Calculations on Pt3TeS2Se3 in Cm with DFT-LDA (remark: doubtful: it includes the strain energy of another functional's geometry) yield a ΔHf of -0.42 eV atom⁻¹.
With r2SCAN+rVV10, we obtain for CsCuZnS₂ in Cmme, #67 a ΔHf of -0.95 eV atom⁻¹.
Calculations on Rb4CuCd3F12 in I4/mmm with r2SCAN meta-GGA yield a ΔHf of -2.61 eV atom⁻¹.
Calculations on Ti₄ZrS₅Se₅ in P3m1, #156 with optB88-vdW (remark: doubtful: it includes the strain energy of another functional's geometry) yield a ΔHf of -1.37 eV atom⁻¹.